compound	space group	method	result
monoclinic C₅H₃N₂S₂	P2₁	r2SCAN+rVV10	enthalpy of formation 0.20 eV atom⁻¹
monoclinic SrCuTeO₅	C2/c	r2SCAN+U	modulus of the Cu atomic spin moment with SO coupling 0.70 μ_B
MnCoP2	Pmc21	r²SCAN	ħω_p 1.49 eV; root-mean-square Fermi velocity 1.67 ×10⁵ m/s; ρ_0 × λ 40.9 ×10⁻¹⁶ Ω m²; plasma frequency along the direction where it is lowest 1.22 eV; maximum plasma frequency 1.67 eV; ρ × λ (best axis) 32.7 ×10⁻¹⁶ Ω m²
tetragonal NbCuGe	I4/mmm	r²SCAN	interband imaginary permittivity ε″ at 3 eV 17; interband imaginary permittivity ε″ at 5 eV 10